First-principles data

TM run on Ti4SnC2Se (P-6m2) finished: unit cell volume = 111.8 Å³, number of atoms in the cell = 8